DFT results

BaBiO6SrTa (Cm) by DFT-PBEsol → unit cell volume (Z = 2) 301.3 Å³, volume per atom 15.07 Å³
AlPt3 (I4/mmm) by DFT-PBEsol → unit cell volume 117.8 Å³, number of atoms in the cell 8
Au2W (P6/mmm) by MACE-MPA-0 (machine-learned potential) → unit cell volume (3 atoms) 49.98 Å³
YHSSe (P21/m) by DFT-PBEsol → unit cell volume (8 atoms) 158.2 Å³
CdS2SeZn2 (R3m) by BEEF-vdW → unit cell volume (hexagonal axes) 424.1 Å³, number of atoms in the cell 18
AgCl6Na2Rh (Fm-3m) by DFT-PBEsol → unit cell volume 937.3 Å³, number of formula units Z 4
CN2Nb2W (Ima2) by SevenNet-l3i5 (machine-learned potential) → unit cell volume (Z = 4) 265.3 Å³
AlNbO4 (I-4m2) by MACE-MPA-0+D3(BJ) (machine-learned potential) → unit cell volume (12 atoms) 141.0 Å³
Al2GaP3 (Immm) by PET-OMAD-S (machine-learned potential) → unit cell volume (Z = 2) 192.9 Å³
BrOSc (C2/m) by r2SCAN+D3(BJ)-ATM → unit cell volume 474.4 Å³, number of formula units Z 8, volume per atom 19.77 Å³
Al4Ge3O14Si (R-3m) by r2SCAN+D3(BJ) → unit cell volume (hexagonal axes) 589.7 Å³, number of formula units Z 3, volume per atom 8.934 Å³
LuZr3 (Pm-3m) by DFT-PBE → unit cell volume (4 atoms) 97.04 Å³, volume per atom 24.26 Å³
NiRu3W (Cm) by PET-OMat-S (machine-learned potential) → unit cell volume (10 atoms) 137.2 Å³, volume per atom 13.72 Å³
Au2MoZr3 (P4/mmm) by PET-OMat-S (machine-learned potential) → unit cell volume 118.0 Å³, number of formula units Z 1, volume per atom 19.67 Å³
InGaTe3 (P21/m) by r2SCAN+D3(BJ) → unit cell volume 342.2 Å³, number of formula units Z 2
C5SnTa6 (P-3m1) by DFT-r2SCAN → unit cell volume 151.9 Å³, number of atoms in the cell 12
LaMgMoO6Tl (F-43m) by DFT-PBE → unit cell volume 514.2 Å³, number of atoms in the cell 40
CuFeMgMo (P4mm) by PET-OMat-S (machine-learned potential) → unit cell volume 57.57 Å³, number of formula units Z 1
BiCu3S3 (P212121) by DFT (LDA) (remark: it relaxed far from the starting structure) → unit cell volume 474.9 Å³, number of atoms in the cell 28, volume per atom 16.96 Å³
B2GeO6Zn (R-3) by B3LYP → unit cell volume (hexagonal axes, Z = 3) 270.0 Å³
CoGeMo (P-62m) by DFT-PBEsol → unit cell volume 118.2 Å³, number of atoms in the cell 9
In3Mg6Sr2 (P-62m) by DFT-r2SCAN → unit cell volume (Z = 1) 314.2 Å³
Ti3Ir2Cu2Al (Pmm2) by DFT-PBEsol → unit cell volume 114.8 Å³, number of formula units Z 1, volume per atom 14.35 Å³
NaMoO2(IO4) (P21212) by r2SCAN+rVV10 → unit cell volume (18 atoms) 248.8 Å³
InGa3As4 (Pm-3m) by DFT-r2SCAN → unit cell volume (8 atoms) 160.5 Å³
PdAuSn8 (C222) by PET-OMAD-S (machine-learned potential) → unit cell volume 482.5 Å³, number of formula units Z 2
In3Ni2Sc4Si (Pmm2) by DFT-r2SCAN → unit cell volume 189.1 Å³, number of atoms in the cell 10
O2SnZn (P3m1) by DFT-PBEsol → unit cell volume 177.7 Å³, number of atoms in the cell 12, volume per atom 14.81 Å³
Ge4NbTi (F222) by DFT-PBEsol → unit cell volume (24 atoms) 376.5 Å³
AgPt7Y6 (R-3) by MS2 → unit cell volume (hexagonal axes) 853.0 Å³, number of atoms in the cell 42
HfNi3 (P6_3/mmc) by DFT-r2SCAN → unit cell volume (8 atoms) 100.6 Å³, volume per atom 12.58 Å³
TiMo5Al2 (P-4m2) by vdW-DF2 → unit cell volume 130.1 Å³, number of formula units Z 1, volume per atom 16.26 Å³